{"compound": "FePSe", "space_group": "P2_1/c", "method": "DFT (r2SCAN)", "mean on site force constant (Fe) [N/m]": 292, "mean on site force constant (P) [N/m]": 190, "mean on site force constant (Se) [N/m]": 242}
{"compound": "ordered Mg2IrSn0.5Si0.5", "space_group": "P-6m2", "method": "DFT (r2SCAN)", "states at the Fermi level [per eV per atom]": 0.29}
{"compound": "cinnabar (mercury sulfide)", "space_group": "P3_221", "system": "n-type conduction", "method": "PBEsol on HSE06 bands + spin-orbit coupling", "conductivity mass at 300 K (a) [m_e]": 0.64, "conductivity mass at 300 K (c) [m_e]": 0.34}
{"compound": "CmPd3", "space_group": "Pm-3m", "system": "+3% uniaxial strain along [110]", "method": "hybrid DFT (HSE06)", "calculated band gap [eV]": 0.00}
{"compound": "La2SbN", "space_group": "Pnma", "method": "r²SCAN + spin-orbit coupling", "valence spin splitting [meV]": 0.00, "valence spin splitting coefficient α [eV Å]": 0.00, "conduction spin splitting [meV]": 0.00, "conduction spin splitting coefficient α [eV Å]": 0.00}
{"compound": "stibnite Sb2S3", "space_group": "Pnma", "system": "+0.75% shear strain between [001] and [010]", "method": "CAM-B3LYP", "calculated band gap [eV]": 4.40, "expt.": "unstrained Sb2S3 (Pnma): band gap 1.62 eV"}
{"compound": "In2SnGeS4", "space_group": "P2/m", "method": "DFT-PBEsol", "lowest optical phonon at the zone centre (negative if imaginary) [cm⁻¹]": 61.65}
{"compound": "RbCaZrF7", "space_group": "Cmcm", "method": "hybrid DFT (HSE06)", "calculated band gap [eV]": 8.45}
{"compound": "Al2S2Se", "space_group": "I41md", "method": "optB88-vdW", "formation energy [eV/atom]": -1.21}
{"compound": "WCo7", "space_group": "P-6m2", "system": "Fe interstitial (Fe_i)", "method": "DFT (r2SCAN)", "change of the cell's net moment with one Fe atom added [μB]": 12.28}
{"compound": "BaCa2S3", "space_group": "P-3m1", "method": "r²SCAN+rVV10 and r²SCAN", "electron Frohlich coupling": 1.70, "electron polaron binding [meV]": 67, "electron polaron mass [m_e]": 0.63, "hole Frohlich coupling": 2.02, "hole polaron binding [meV]": 80, "hole polaron mass [m_e]": 0.97}
{"compound": "Rb4Au2BrCl", "space_group": "P2/m", "method": "r²SCAN+rVV10", "electron effective mass [m_e]": 0.43}
{"compound": "ordered Sc0.25In0.25Al0.5N", "space_group": "P-4m2", "method": "DFT-PBEsol", "lowest optical phonon at the zone centre (negative if imaginary) [cm⁻¹]": 116.1, "mean electronic relative permittivity": 5.979, "mean lattice thermal conductivity at 300 K [W/(m K)]": 56.93, "lattice thermal conductivity across the c axis at 300 K [W/(m K)]": 74.03, "lattice thermal conductivity along the c axis at 300 K [W/(m K)]": 22.75, "mean lattice thermal conductivity at 300 K with a single isotope of each element [W/(m K)]": 57.13}
{"compound": "Y3AsP2", "space_group": "I4/mmm", "method": "DFT (r2SCAN)", "nearest neighbours (Y–P) [Å]": 2.83, "nearest neighbours (Y–As) [Å]": 2.87}
{"compound": "Co2Si(100)/PbCl2(001) stack", "method": "r²SCAN+rVV10", "remark": "this method failed a lab check: work of separation", "work of separation [J/m²]": 1.15}
{"compound": "MgCl2(0001)/MgSiN2(100) stack", "method": "r²SCAN+rVV10", "work of separation [J/m²]": 0.428, "shortest distance across [Å]": 1.98, "interface dipole [eV]": 0.869}
{"compound": "AgCoO2(0001)/hexagonal BN(0001) stack", "method": "r²SCAN+rVV10", "work of separation [J/m²]": 0.536, "shortest distance across [Å]": 2.56, "interface dipole [eV]": 1.42}
{"compound": "Zn2V3O8", "space_group": "P6_3mc", "method": "r²SCAN+U", "effective density of valence states at 300 K [per cm³]": 5.6e+20, "distance to the next valence band of its spin [eV]": 0.00, "distance to the valence top of the other spin [eV]": 1.21}
{"compound": "TiMnCoGa", "space_group": "F-43m", "system": "-1.6% biaxial strain in the (001) plane", "method": "MACE-MPA-0 (machine-learned potential)", "volume [Å³/atom]": 12.6}
{"compound": "(ClO2)BF4", "space_group": "Cc", "method": "r²SCAN+rVV10 shifted to the HSE06 gap", "refractive index at long wavelengths": 1.61, "electronic permittivity": 2.60, "refractive index at 589 nm": 1.65, "birefringence at long wavelengths": 0.261, "birefringence at 589 nm": 0.285, "Abbe number": 20}
{"compound": "K3Tl4InBr8", "space_group": "R-3m", "method": "r²SCAN+rVV10", "energy above hull [meV/atom]": 28, "cohesive energy [eV/atom]": 2.95, "density [g/cm³]": 4.93, "formation energy with spin-orbit coupling [eV/atom]": -1.240}
{"compound": "BaAlV2O8", "space_group": "P-3m1", "method": "DFT (r2SCAN)", "colour CIELAB (L*)": 37, "colour CIELAB (a*)": -2, "colour CIELAB (b*)": -4, "colour CIELAB (C*)": 5}
{"compound": "HfSe2S", "space_group": "P2_1/m", "system": "carriers: both", "method": "HSE06 with spin-orbit coupling where it matters, averaged at 300 K, over all directions", "mean hole mass in HSE06 [mₑ]": 1.29}
{"compound": "ScHf3P4", "space_group": "P2/c", "method": "DFT (r2SCAN)", "field gradient Vzz (Sc) [×10²¹ V/m²]": -0.26, "field gradient's asymmetry (Sc)": 0.23, "quadrupole coupling size (Sc) [MHz]": 1.40, "highest NQR line (Sc) [MHz]": 0.298}